Task: estimate the r2SCAN+rVV10 result for a-Ge₀.₄₆As₀.₁₁Se₀.₃₁S₀.₁₂ (remark: a learned potential made the glass; its conductivities tend to be high).
Answer: Cahill-Pohl minimum thermal conductivity at room temperature 0.41 W/(m K), high-T Cahill-Watson-Pohl minimum thermal conductivity 0.42 W/(m K), longitudinal elastic wave speed 3.06 km s⁻¹ and transverse acoustic velocity 1.73 km s⁻¹

Q: What does r2SCAN+rVV10 give for a-SiAlOxNy (Si:Al = 93:7, O:N = 7:93) (remark: a learned potential made the glass)?
A: The Cahill-Pohl minimum thermal conductivity at room temperature is 1.6 W/(m K), the high-T Cahill-Watson-Pohl minimum thermal conductivity is 2.4 W/(m K), the longitudinal elastic wave speed is 10.0 km s⁻¹ and the transverse acoustic velocity is 5.77 km s⁻¹.

Q: What does r2SCAN+rVV10 give for amorphous Si45H28N27 at 1.981 g/cm³ (remark: a learned potential made the glass)?
A: The Cahill-Pohl minimum thermal conductivity at room temperature is 1.2 W/(m K), the high-T Cahill-Watson-Pohl minimum thermal conductivity is 1.4 W/(m K), the longitudinal elastic wave speed is 6.90 km s⁻¹ and the transverse acoustic velocity is 4.05 km s⁻¹.

Task: estimate the r2SCAN+rVV10 result for a-Hf₀.₉₂La₀.₀₈O₁.₉₆ (remark: a learned potential made the glass).
Answer: Cahill-Pohl minimum thermal conductivity at room temperature 0.91 W/(m K), high-T Cahill-Watson-Pohl minimum thermal conductivity 1.0 W/(m K), longitudinal elastic wave speed 4.76 km s⁻¹ and transverse acoustic velocity 2.49 km s⁻¹

Task: estimate the r2SCAN+rVV10 result for a-Sb₀.₀₈Te₀.₈₂Se₀.₁ (remark: a learned potential made the glass; its conductivities tend to be high).
Answer: Cahill-Pohl minimum thermal conductivity at room temperature 0.23 W/(m K), high-T Cahill-Watson-Pohl minimum thermal conductivity 0.23 W/(m K), longitudinal elastic wave speed 2.16 km s⁻¹ and transverse acoustic velocity 1.15 km s⁻¹